compound; symmetry; functional; result
Sc₂NS; Fd3̄m; r2SCAN; "a-axis plasma energy ħω_p 3.66 eV; b-axis plasma frequency 3.66 eV; ωp (E ∥ c) 3.66 eV"
parkerite-type Ni₃Bi₂Se₂; -; r2SCAN+rVV10; "a-axis plasma energy ħω_p 3.94 eV; b-axis plasma frequency 3.66 eV; ωp (E ∥ c) 3.70 eV; ħω_p (largest principal component) 3.97 eV"